compound  method  energy above the convex hull [meV atom⁻¹]  cohesive energy of the solid [eV atom⁻¹]  crystallographic density Dx [g cm⁻³]
tungsten bronze K2LaNb5O15  r2SCAN meta-GGA  0.0  6.50  4.90